Simulation summary

Compound; Symmetry; Case; Theory; Remark; Result
ZrC on ZnS(110); -; -; r2SCAN with HSE06 band edges; "this method failed a lab check: a barrier's change between two contacts on one III–V crystal; this method failed a lab check: a barrier's change between two nitrides or other such compounds on Si or Ge"; "φBn 1.07 eV; φBp 2.29 eV"
Ba2TaO5; Pnma; -; HSE06; -; "calculated minimum direct band gap 2.25 eV; calculated E_gap with SO coupling 2.25 eV"
Mn2TiV3(PO4)6; P1; -; r2SCAN+U; -; maximum spin moment within an atomic sphere 4.35 μ_B
Zr2SSeTe2; Pm; nanosheet, 4-layer; r2SCAN+D3(BJ); -; cleavage energy Ecl 0.4 J/m^2
Cd2Sn2P3Sb; C2; -; HISS; -; volume per atom 27 A^3/atom
BaSr2Tl3S3Cl3; Cm; -2% biaxial strain parallel to (001); PBEsol; -; "wavenumber of the lowest-lying optical phonon at the Brillouin zone centre (negative if imaginary) 43.88 1/cm; average high-frequency dielectric constant 4.704; long-wavelength index of refraction (isotropic average) 2.169"
GaTi3N2; P63/mmc; -; r2SCAN; -; formation energy -1.5 eV/atom
Ra2YWO6; R-3m; -; r2SCAN+U shifted to the HSE06 gap; -; "calculated onset–gap separation (E_onset − E_gap) 0.39 eV; absorption threshold for vertical transitions at α = 10 μm⁻¹ 1.37 eV; optical absorption coefficient for vertical transitions at a wavelength of 589 nm 1.2 per μm; η_max of an ideal 0.5 μm thick solar cell (direct transitions only) 16.4 %"
In2AlNSb2; P3m1; -; PBEsol; -; bulk modulus B 55 GPa
MnFeGa; P63/mmc; -; r2SCAN; -; D_calc 7.57 g/cm^3
Pt5PbSi; P4/mmm; -; r2SCAN; -; "plasma frequency along the a axis 2.7 eV; plasma frequency ωp along c 3.3 eV"
NaCuInCl6; C2; -; HSE06; -; calculated minimum direct band gap 2.91 eV
Sr4OBr6; P63mc; -; r2SCAN+rVV10; -; "band gap pressure coefficient 114 meV/GPa; calculated change in band gap per unit volumetric strain -4.07 eV; calculated volume deformation potential of the minimum direct band gap -4.02 eV; bulk modulus −V(∂P/∂V) 35.8 GPa"
Mg30ZnCoO32; P4/mmm; -; r2SCAN+U; -; "valence-band separation Ev1 − Ev2 within the VBM spin channel 0.00 eV; absolute energy difference between the majority- and minority-spin VBMs 0.02 eV"
Ba2Te3; P-1; -; HSE06+SOC; -; 900 K thermoelectric power (TEP) without doping -514 μV K⁻¹
potassium hexafluororuthenate(V); R-3m; -; r2SCAN; -; "electric field gradient (EFG) Vzz at potassium nuclei 1.06 ×10²¹ V/m²; ηQ(K) 0.00; size of the K NMR quadrupolar coupling CQ 1.55 MHz; K NQR frequency ν_NQR (highest line) 0.773 MHz; electric field gradient (EFG) Vzz at ruthenium nuclei -0.67 ×10²¹ V/m²; ηQ(Ru) 0.00"